Computed values

Within r2SCAN, SrPd2Sn2 in P4/nmm, tetragonal is found to have a volumetric mass density of 7.68 g/cc.